Formula  Space group  Method  Electrical resistivity of a square nanowire 8 nm wide at room temperature [μΩ cm]
C1 Si1 Ta3  Cmcm  DFT (PBEsol)  31.1